First-principles data

When Ag$_{4}$Lu (space group #12) is calculated with GGA-PBEsol, the density of states within about 0.4 eV of the Fermi level is 0.294 states/eV per atom. When HfRb$_{2}$Br$_{2}$F$_{4}$ (space group #139) is calculated with r2SCAN+rVV10, the hole mass (in the ab plane) is 18 m_e and the hole mass (along c) is 0.70 m_e. We ran r²SCAN on the Zn$_{2}$CdTe$_{3}$ (33-1) surface (space group #9) and found that its surface energy is 0.30 J/m2. We ran HSE on HgAgBr$_{3}$ (space group #36) and found that its theoretical band gap is 2.09 eV. When IrNi$_{4}$Y$_{2}$Ge$_{3}$ (space group #115) is calculated with r²SCAN (remark: metallic, and in good metals electrons carry most of the heat), the bulk over shear modulus is 3.45, the longitudinal sound speed is 4.85 km/s, the transverse sound speed is 2.22 km/s, the mean sound speed is 2.50 km/s, the Debye temperature is 297 K and the minimum lattice thermal conductivity is 0.82 W/(m K). When the W$_{7}$Ti (100) surface (space group #123) is calculated with r²SCAN, the surface energy is 3.38 J/m2. We ran r²SCAN on Al$_{2}$Ga$_{5}$Sc$_{5}$ (space group #12) and found that its states at the Fermi level per eV per atom of its element (Sc 3d) is 0.71, its states at the Fermi level per eV per atom of its element (Ga 4s) is 0.023, its states at the Fermi level per eV per atom of its element (Ga 4p) is 0.22 and its states at the Fermi level per eV per atom of its element (Al 3p) is 0.22. When WTi$_{2}$Ge$_{2}$ (space group #127) is calculated with HSE (remark: without LO-TO splitting), the highest zone-center phonon frequency is 348 cm-1.